{"formula": "hexagonal NdVGe3(21-30) surface", "sg": "P6_3/mmc", "xc": "DFT (r2SCAN)", "work function [eV]": 4.37}
{"formula": "monoclinic CaMg5Au6", "sg": "P2/m", "xc": "DFT (r2SCAN)", "states at Fermi level with spin-orbit coupling [per eV per atom]": 0.29}
{"formula": "Ba5Se4S", "sg": "Immm", "case": "F on Se's site, site 4j at 0.5 0 0.3, in the growth that favours it most", "xc": "r²SCAN+rVV10 with HSE06 band edges", "formation energy with Fermi level in mid gap [eV]": -0.42}
{"formula": "MgZr3Ti2", "sg": "P4/mmm", "xc": "DFT (r2SCAN)", "volume [Å³ per atom]": 21.3}